formula  symmetry  functional  energy above the convex hull [meV atom⁻¹]  crystal binding energy relative to isolated atoms [eV atom⁻¹]  D(EF) [per eV per atom]  Sommerfeld constant without mass enhancement [mJ/(mol K²)]  mass per unit volume [g cm⁻³]  formation energy per atom including spin-orbit coupling [eV atom⁻¹]
Ba3ZnSn3  C2/m  r²SCAN  43  3.19  0.13  2.17  5.61  -0.715
CuPt4Ti3  Pmma, no. 51  r²SCAN  44  5.95  0.44  8.24  13.78  -0.857